Computed values

| formula | space group | system | functional | remark | result | experiment |
|---|---|---|---|---|---|---|
| Ag2Al | Cmc21 | - | r2SCAN meta-GGA | - | theoretical density 7.933 g/cc; avg. NN distance r_NN 2.728 Å; a 2.930 Å; b-axis length 9.222 Å; lattice constant c 7.521 Å; Ag-site bond distance averaged over the first neighbor shell 2.860 Å | Ag2Al (Mg type (hP2), P63/mmc): density 8.12 g/cm³ |
| double perovskite Sr₂CaWO₆ | #14 | hole-type charge carriers | r2SCAN with spin–orbit coupling | The holes are so heavy that they may hop rather than move in bands, which the calculation assumes | maximum power factor divided by relaxation time at 600 K 11 ×10¹⁰ W/(m K² s) | - |
| Sr₂Ca₃Zn₂ | #12 | - | DFT (PBEsol) | - | electronic density of states near the Fermi level (within about 0.2 eV) 1.224 states/eV per atom | - |
| Sr2Pt2Bi3 | C2/m | - | r2SCAN+rVV10 | - | volume-normalized absorption cross section of a small nanosphere in water (400–700 nm) 18 μm²/μm³; volume-normalized absorption cross section of a small nanosphere in water (700–1350 nm) 6.2 μm²/μm³ | - |
| Cs₂PuBr₄F₂ | #2 | - | r2SCAN+U | - | absolute value of the spin moment μ_S at the Pu site (SOC included) 3.32 μB; total spin magnetic moment with spin-orbit coupling 3.87 μB per formula unit | - |
| RbTlThBr₆ | #163 | - | r2SCAN+rVV10 | - | energy above the hull (EAH) 67 meV atom⁻¹; E_coh 3.77 eV/atom; theoretical density 4.56 g/cc; SOC-corrected formation energy -1.706 eV/atom | - |
| F4̄3m AlSb(100) covered by Pnnm CuSe₂(101) | - | - | r2SCAN+rVV10 with HSE06 band edges | this method failed a lab check: a barrier's change between two metals on one substrate | n-type SBH 1.25 eV; p-type SBH 0.307 eV | - |
| ScTa₄C₄ | #87 | - | r2SCAN meta-GGA | - | density of states at the Fermi energy including spin-orbit interaction 0.17 per eV per atom; cohesive energy including spin-orbit coupling 7.95 eV/atom | - |